DFT results

compound  symmetry  system  method  remark  result
TaIr3(111) [Pm-3m]/SiS2(100) [Ibam] interface  -  -  r²SCAN+rVV10  this method failed a lab check: work of separation  work of separation 1.84 J/m²
AgCl6ReTl  No. 163  -  r²SCAN+rVV10  -  nearest neighbours (Re–Cl) 2.36 Å; nearest neighbours (Ag–Cl) 2.74 Å; nearest neighbours (Tl–Cl) 3.11 Å
double perovskite AlH6K2Na  -  -  HSE06  -  computed least direct gap 4.01 eV
4H-carborundum  No. 186  B_C-Mg_Si  HSE06  B_C–Mg_Si can rearrange into a lower defect; shallow levels aren't counted  lowest stable charge -3 e
BGa7N8  No. 8  -  GW (G₀W₀@r²SCAN)  -  computed band gap 3.7 eV
a-Te0.5Se0.39As0.11  -  -  r²SCAN with HSE06's shift  a learned potential made the glass  refractive index at 1550 nm 4.223
BaAl2(CO3)2(OH)4·3H2O  P-1  -  r²SCAN+rVV10  -  hole mass (at 17° from a) 5.4 m_e; hole mass (at 16° from the normal to the ab plane) 12 m_e; hole mass (at 9° from b) 35 m_e
crystalline Nb3Pt on an a-HfSiO4 substrate, with 4.5 interfacial O atoms per nm²  -  -  r²SCAN with HSE06 band edges  a learned potential made the glass; doubtful  hole barrier 4.335 eV